First-principles data

r²SCAN run on Zn9Ni2Au (space group P4/mmm, #123) finished: unit cell volume = 160.8 Å³, number of formula units Z = 1